monoclinic Na₂InUCl₈ (P2/m) by r²SCAN+U → mean electron effective mass 0.80 electron masses
orthorhombic InS (Pnnm) by r²SCAN → energy above hull 0.0 meV/atom, cohesive energy 3.38 eV/atom, density 4.91 g/cm³ [measured: density 5.2 g/cm³ (orthorhombic, 298 K)]
orthorhombic ZrPd₅Au₂ (Pbam) by r²SCAN → states at the Fermi level 0.29 per eV per atom
GaAlB2N4 (Amm2) by optB86b-vdW → transverse speed of sound in a polycrystal 6.376 km/s, elastic Debye temperature 1037 K
triclinic C₂₀H₃₆N₄O₁₀ (P1̄) by r²SCAN+rVV10 → mean Bader basin volume (C) 8.1 Å³, mean Bader basin volume (H) 5.1 Å³, mean Bader basin volume (O) 16.9 Å³, mean Bader basin volume (N) 13.7 Å³
tetragonal Zr₅Au₄In (P4/mmm) by r²SCAN → mean Bader charge (Zr) 1.32 e, mean Bader charge (Au) -1.43 e, mean Bader charge (In) -0.89 e
Na2B2Se7 (C2/c) by HSE → theoretical least direct gap 2.60 eV, theoretical band gap with spin-orbit coupling 2.47 eV
trigonal Ba₃HfSn₂O₉ (P3̄m1) by r²SCAN shifted to the HSE06 gap → refractive index at long wavelengths 1.99, electronic permittivity 3.94, refractive index at 589 nm 2.02, birefringence at long wavelengths 0.001, birefringence at 589 nm 0.001, Abbe number 41
orthorhombic La₂PtGe₃ (Fmmm) by r²SCAN → electrons per atom (filled shells, Ge 4s) 1.3, band centre from the Fermi level (filled shells, Ge 4s) -9.13 eV, electrons per atom (filled shells, Ge 4p) 2.8, band centre from the Fermi level (filled shells, Ge 4p) -3.18 eV
trigonal Sr₃Ti₂VO₈ (P3̄m1) by r²SCAN+U → electron mass (in the ab plane) 0.57 m_e, electron mass (along c) 1.0 m_e
NaGd2WO6 (C2/m) by r²SCAN+U → mean electron effective mass 5.70 electron masses
hexagonal Ti₂AlN(0001)/cubic AlSb(111)B stack, lattice match 2 by r²SCAN+rVV10 (remark: this method failed a lab check: work of separation) → work of separation 3.50 J/m²